monoclinic BaSr2Ca (space group No. 10) by r²SCAN → cell volume 221.7 Å³, number of formula units Z 1, volume per atom 55.42 Å³
MgZnO2 (space group R-3m) by PBEsol+D3(BJ) → cell volume (hexagonal axes) 112.2 Å³, number of atoms in the cell 12
LaCo4Cu (space group P-6m2) by GGA-PBE → cell volume 88.26 Å³, number of formula units Z 1
B2 YCu by GGA-PBEsol → cell volume (Z = 1) 40.16 Å³
tetragonal CaLaAsTe (space group No. 123) by GGA-PBEsol → cell volume 119.5 Å³, number of formula units Z 1, volume per atom 29.88 Å³
monoclinic Ca2YHfSb4 (space group No. 10) by r2SCAN+rVV10 → cell volume 233.3 Å³, number of formula units Z 1
trigonal TiSiC2 (space group No. 156) by GGA-PBEsol → cell volume 46.00 Å³, number of formula units Z 1
tetragonal K2TeCl4 (space group No. 123) by r²SCAN → cell volume (Z = 1) 225.5 Å³
tetragonal CaAgIn (space group No. 139) by LDA → cell volume 293.1 Å³, number of atoms in the cell 12
tetragonal KZnIn6 (space group No. 123) by r²SCAN → cell volume (8 atoms) 222.2 Å³
hexagonal B2NP (space group No. 187) by GFN1-xTB (tight binding) (remark: doubtful: it relaxed to a cell whose proportions differ from the given one's by over 8%) → cell volume 46.95 Å³, number of formula units Z 1
orthorhombic Sc2TiPt2In3 (space group No. 38) by r²SCAN → cell volume (Z = 2) 311.8 Å³